DFT results

Formula, Space group, Functional, Energy of mixing from SiC and GeC in the F-43m structure [meV/atom]
ordered Si₀.₅Ge₀.₅C, "P-4m2, #115", PET-OMAD-S+D3(BJ) (machine-learned potential), 14.17